DFT results

r²SCAN+rVV10 run on Tm2MgSe4 spinel, at T = 300 K finished: κ_L = 5.5 W m⁻¹ K⁻¹, lattice contribution to thermal conductivity in the isotopically pure limit = 5.5 W m⁻¹ K⁻¹, lattice contribution to the thermal conductivity with 100 nm grains = 2.6 W m⁻¹ K⁻¹, lattice thermal diffusivity α_L = 3.7 mm²/s, heat capacity at constant volume (C_v) = 1.47 MJ/(m³ K), C_v-weighted anharmonic phonon linewidth as % of frequency = 1.2
r2SCAN run on PdSiF6 (space group #148), at T = 600 K finished: κ_L = 3.8 W m⁻¹ K⁻¹, lattice contribution to thermal conductivity in the isotopically pure limit = 3.8 W m⁻¹ K⁻¹, lattice contribution to the thermal conductivity with 100 nm grains = 2.8 W m⁻¹ K⁻¹, lattice thermal diffusivity α_L = 1.2 mm²/s, heat capacity at constant volume (C_v) = 3.28 MJ/(m³ K), C_v-weighted anharmonic phonon linewidth as % of frequency = 5.0
r2SCAN run on PtIn6Si2O9 (space group #225), at T = 300 K finished: κ_L = 2.8 W m⁻¹ K⁻¹, lattice contribution to thermal conductivity in the isotopically pure limit = 2.8 W m⁻¹ K⁻¹, lattice contribution to the thermal conductivity with 100 nm grains = 2.1 W m⁻¹ K⁻¹, lattice thermal diffusivity α_L = 1.2 mm²/s, heat capacity at constant volume (C_v) = 2.36 MJ/(m³ K), C_v-weighted anharmonic phonon linewidth as % of frequency = 3.5
r²SCAN+U run on trirutile Cr2TeO6, at T = 300 K finished: phonon thermal conductivity along the a axis = 38 W m⁻¹ K⁻¹, lattice thermal conductivity along [010] = 38 W m⁻¹ K⁻¹, lattice thermal conductivity along the c axis = 51 W m⁻¹ K⁻¹
r2SCAN run on ordered LiNbSe0.5S1.5 (space group #156), at T = 300 K finished: κ_L = 9.7 W m⁻¹ K⁻¹, lattice contribution to thermal conductivity in the isotopically pure limit = 10 W m⁻¹ K⁻¹, lattice contribution to the thermal conductivity with 100 nm grains = 7.1 W m⁻¹ K⁻¹, lattice thermal diffusivity α_L = 4.4 mm²/s, heat capacity at constant volume (C_v) = 2.21 MJ/(m³ K), C_v-weighted anharmonic phonon linewidth as % of frequency = 1.6
r²SCAN+rVV10 run on ordered GaSb0.25As0.75 (space group #215), at T = 300 K finished: κ_L = 29 W m⁻¹ K⁻¹, lattice contribution to thermal conductivity in the isotopically pure limit = 29 W m⁻¹ K⁻¹, lattice contribution to the thermal conductivity with 100 nm grains = 11 W m⁻¹ K⁻¹, lattice thermal diffusivity α_L = 18 mm²/s, heat capacity at constant volume (C_v) = 1.62 MJ/(m³ K), C_v-weighted anharmonic phonon linewidth as % of frequency = 0.58
r²SCAN+U run on Ni(VO)2(PO4)2 (space group #14), at T = 600 K finished: κ_L = 3.1 W m⁻¹ K⁻¹, lattice contribution to thermal conductivity in the isotopically pure limit = 3.1 W m⁻¹ K⁻¹, lattice contribution to the thermal conductivity with 100 nm grains = 2.6 W m⁻¹ K⁻¹, lattice thermal diffusivity α_L = 0.98 mm²/s, heat capacity at constant volume (C_v) = 3.19 MJ/(m³ K), C_v-weighted anharmonic phonon linewidth as % of frequency = 3.3
r2SCAN run on ordered Mg0.2Cd0.8O (space group #82), at T = 300 K finished: phonon thermal conductivity along the a axis = 8.3 W m⁻¹ K⁻¹, lattice thermal conductivity along [010] = 8.3 W m⁻¹ K⁻¹, lattice thermal conductivity along the c axis = 6.5 W m⁻¹ K⁻¹
r2SCAN run on CaMnGe (space group #129), at T = 300 K finished: phonon thermal conductivity along the a axis = 7.8 W m⁻¹ K⁻¹, lattice thermal conductivity along [010] = 7.8 W m⁻¹ K⁻¹, lattice thermal conductivity along the c axis = 4.7 W m⁻¹ K⁻¹
r²SCAN+rVV10 run on CsYbS2 (space group R-3m), at 300 K finished: phonon thermal conductivity along the a axis = 6.2 W m⁻¹ K⁻¹, lattice thermal conductivity along [010] = 6.2 W m⁻¹ K⁻¹, lattice thermal conductivity along the c axis = 3.3 W m⁻¹ K⁻¹
r2SCAN run on La2YScO6 (space group #14), at T = 600 K finished: phonon thermal conductivity along the a axis = 1.6 W m⁻¹ K⁻¹, lattice thermal conductivity along [010] = 1.5 W m⁻¹ K⁻¹, lattice thermal conductivity along the c axis = 1.6 W m⁻¹ K⁻¹
r²SCAN+U run on Cr2VMoO6 (space group #146), at T = 600 K finished: κ_L = 7.7 W m⁻¹ K⁻¹, lattice contribution to thermal conductivity in the isotopically pure limit = 7.8 W m⁻¹ K⁻¹, lattice contribution to the thermal conductivity with 100 nm grains = 5.5 W m⁻¹ K⁻¹, lattice thermal diffusivity α_L = 2.1 mm²/s, heat capacity at constant volume (C_v) = 3.68 MJ/(m³ K), C_v-weighted anharmonic phonon linewidth as % of frequency = 2.2
r²SCAN+U run on Ag2CuFeO4 (space group #10), at T = 300 K finished: κ_L = 23 W m⁻¹ K⁻¹, lattice contribution to thermal conductivity in the isotopically pure limit = 23 W m⁻¹ K⁻¹, lattice contribution to the thermal conductivity with 100 nm grains = 13 W m⁻¹ K⁻¹, lattice thermal diffusivity α_L = 8.3 mm²/s, heat capacity at constant volume (C_v) = 2.78 MJ/(m³ K), C_v-weighted anharmonic phonon linewidth as % of frequency = 1.2
r2SCAN run on Cu2C3S3 (space group P-1), at 300 K (remark: metallic, and in good metals electrons carry most of the heat; the lattice part leaves out scattering by electrons, so may be too high) finished: κ_L = 1.3 W m⁻¹ K⁻¹, lattice contribution to thermal conductivity in the isotopically pure limit = 1.3 W m⁻¹ K⁻¹, lattice contribution to the thermal conductivity with 100 nm grains = 1.2 W m⁻¹ K⁻¹, lattice thermal diffusivity α_L = 0.68 mm²/s, heat capacity at constant volume (C_v) = 1.96 MJ/(m³ K), C_v-weighted anharmonic phonon linewidth as % of frequency = 6.8
r²SCAN+U run on Y2FeCrO6 (space group P21/c), at 600 K finished: κ_L = 3.4 W m⁻¹ K⁻¹, lattice contribution to thermal conductivity in the isotopically pure limit = 3.4 W m⁻¹ K⁻¹, lattice contribution to the thermal conductivity with 100 nm grains = 2.7 W m⁻¹ K⁻¹, lattice thermal diffusivity α_L = 0.97 mm²/s, heat capacity at constant volume (C_v) = 3.47 MJ/(m³ K), C_v-weighted anharmonic phonon linewidth as % of frequency = 4.3
r²SCAN+rVV10 run on Ag2GeTe3 (space group Cmc21), at 300 K finished: κ_L = 0.50 W m⁻¹ K⁻¹, lattice contribution to thermal conductivity in the isotopically pure limit = 0.51 W m⁻¹ K⁻¹, lattice contribution to the thermal conductivity with 100 nm grains = 0.41 W m⁻¹ K⁻¹, lattice thermal diffusivity α_L = 0.38 mm²/s, heat capacity at constant volume (C_v) = 1.31 MJ/(m³ K), C_v-weighted anharmonic phonon linewidth as % of frequency = 7.2
r²SCAN+rVV10 run on BaMnSbF (space group #129), at T = 300 K finished: phonon thermal conductivity along the a axis = 6.4 W m⁻¹ K⁻¹, lattice thermal conductivity along [010] = 6.4 W m⁻¹ K⁻¹, lattice thermal conductivity along the c axis = 4.8 W m⁻¹ K⁻¹
r²SCAN+rVV10 run on Ag2ScAlTe4 (space group I-4), at 300 K finished: κ_L = 0.65 W m⁻¹ K⁻¹, lattice contribution to thermal conductivity in the isotopically pure limit = 0.65 W m⁻¹ K⁻¹, lattice contribution to the thermal conductivity with 100 nm grains = 0.49 W m⁻¹ K⁻¹, lattice thermal diffusivity α_L = 0.52 mm²/s, heat capacity at constant volume (C_v) = 1.24 MJ/(m³ K), C_v-weighted anharmonic phonon linewidth as % of frequency = 5.0
r²SCAN+rVV10 run on Bi3GaS6 (space group Cmc21), at 300 K finished: κ_L = 0.63 W m⁻¹ K⁻¹, lattice contribution to thermal conductivity in the isotopically pure limit = 0.63 W m⁻¹ K⁻¹, lattice contribution to the thermal conductivity with 100 nm grains = 0.58 W m⁻¹ K⁻¹, lattice thermal diffusivity α_L = 0.40 mm²/s, heat capacity at constant volume (C_v) = 1.58 MJ/(m³ K), C_v-weighted anharmonic phonon linewidth as % of frequency = 6.4
r2SCAN run on Mg3ZnO4 (space group R-3m), at 300 K finished: κ_L = 13 W m⁻¹ K⁻¹, lattice contribution to thermal conductivity in the isotopically pure limit = 14 W m⁻¹ K⁻¹, lattice contribution to the thermal conductivity with 100 nm grains = 9.6 W m⁻¹ K⁻¹, lattice thermal diffusivity α_L = 3.9 mm²/s, heat capacity at constant volume (C_v) = 3.38 MJ/(m³ K), C_v-weighted anharmonic phonon linewidth as % of frequency = 1.6
r2SCAN run on belovite-type NaSr3Gd(PO4)3F, at T = 600 K finished: κ_L = 0.98 W m⁻¹ K⁻¹, lattice contribution to thermal conductivity in the isotopically pure limit = 0.98 W m⁻¹ K⁻¹, lattice contribution to the thermal conductivity with 100 nm grains = 0.94 W m⁻¹ K⁻¹, lattice thermal diffusivity α_L = 0.36 mm²/s, heat capacity at constant volume (C_v) = 2.74 MJ/(m³ K), C_v-weighted anharmonic phonon linewidth as % of frequency = 7.6
r²SCAN+rVV10 run on HgBeTe2 (space group #26), at T = 300 K finished: phonon thermal conductivity along the a axis = 2.9 W m⁻¹ K⁻¹, lattice thermal conductivity along [010] = 1.7 W m⁻¹ K⁻¹, lattice thermal conductivity along the c axis = 1.8 W m⁻¹ K⁻¹
r²SCAN+rVV10 run on SrCa4Te5 (space group I4/mmm), at 600 K finished: phonon thermal conductivity along the a axis = 4.1 W m⁻¹ K⁻¹, lattice thermal conductivity along [010] = 4.1 W m⁻¹ K⁻¹, lattice thermal conductivity along the c axis = 2.8 W m⁻¹ K⁻¹
r2SCAN run on type-IV clathrate Si, at T = 300 K finished: phonon thermal conductivity along the a axis = 49 W m⁻¹ K⁻¹, lattice thermal conductivity along [010] = 49 W m⁻¹ K⁻¹, lattice thermal conductivity along the c axis = 50 W m⁻¹ K⁻¹; vs expt.: Si (cubic, Fd-3m): thermal conductivity = 1.56 W/(cm K), or 156 W/(m K); Si (diamond, Fd-3m): thermal conductivity = 1.45 W/(cm K) (300 K)
r²SCAN+U run on β-MnB4O7, at T = 600 K finished: phonon thermal conductivity along the a axis = 10 W m⁻¹ K⁻¹, lattice thermal conductivity along [010] = 10 W m⁻¹ K⁻¹, lattice thermal conductivity along the c axis = 11 W m⁻¹ K⁻¹
r2SCAN run on KSmHP3O10 (space group #2), at T = 600 K finished: κ_L = 0.93 W m⁻¹ K⁻¹, lattice contribution to thermal conductivity in the isotopically pure limit = 0.93 W m⁻¹ K⁻¹, lattice contribution to the thermal conductivity with 100 nm grains = 0.87 W m⁻¹ K⁻¹, lattice thermal diffusivity α_L = 0.35 mm²/s, heat capacity at constant volume (C_v) = 2.61 MJ/(m³ K), C_v-weighted anharmonic phonon linewidth as % of frequency = 7.5
r²SCAN+rVV10 run on WSeS (space group P-6m2), at 300 K finished: phonon thermal conductivity along the a axis = 110 W m⁻¹ K⁻¹, lattice thermal conductivity along [010] = 110 W m⁻¹ K⁻¹, lattice thermal conductivity along the c axis = 1.3 W m⁻¹ K⁻¹
r2SCAN run on Sr2Mg2P3 (space group #12), at T = 300 K finished: phonon thermal conductivity along the a axis = 2.7 W m⁻¹ K⁻¹, lattice thermal conductivity along [010] = 4.5 W m⁻¹ K⁻¹, lattice thermal conductivity along the c axis = 2.9 W m⁻¹ K⁻¹
r²SCAN+rVV10 run on CsHoCoSe3 (space group Cmcm), at 600 K finished: phonon thermal conductivity along the a axis = 1.3 W m⁻¹ K⁻¹, lattice thermal conductivity along [010] = 0.38 W m⁻¹ K⁻¹, lattice thermal conductivity along the c axis = 0.70 W m⁻¹ K⁻¹
r2SCAN run on Na3AlH6 (space group #14), at T = 300 K finished: phonon thermal conductivity along the a axis = 2.1 W m⁻¹ K⁻¹, lattice thermal conductivity along [010] = 2.3 W m⁻¹ K⁻¹, lattice thermal conductivity along the c axis = 2.4 W m⁻¹ K⁻¹
r2SCAN run on V5S8 (space group #12), at T = 600 K finished: κ_L = 3.2 W m⁻¹ K⁻¹, lattice contribution to thermal conductivity in the isotopically pure limit = 3.2 W m⁻¹ K⁻¹, lattice contribution to the thermal conductivity with 100 nm grains = 2.5 W m⁻¹ K⁻¹, lattice thermal diffusivity α_L = 1.4 mm²/s, heat capacity at constant volume (C_v) = 2.30 MJ/(m³ K), C_v-weighted anharmonic phonon linewidth as % of frequency = 2.7
r2SCAN run on Ba3YPtRuO9 (space group C2/m), at 300 K finished: κ_L = 1.9 W m⁻¹ K⁻¹, lattice contribution to thermal conductivity in the isotopically pure limit = 1.9 W m⁻¹ K⁻¹, lattice contribution to the thermal conductivity with 100 nm grains = 1.6 W m⁻¹ K⁻¹, lattice thermal diffusivity α_L = 0.82 mm²/s, heat capacity at constant volume (C_v) = 2.29 MJ/(m³ K), C_v-weighted anharmonic phonon linewidth as % of frequency = 2.3